Crystal, Space group, Case, Theory, Remark, Mixing enthalpy [meV per atom], Interaction parameter Ω [eV per shared site], ρ [g/cm^3], Volume in excess of the Vegard's law prediction [%]
Bi1.889Au0.111Se3, R-3m, randomly substituted solid solution, r2SCAN+rVV10, "The cell didn't keep the structure that is given, since its atoms moved up to 1.3 Å from their sites, so its values are those of a distorted form", 25.7, 1.224, 7.56, 0.6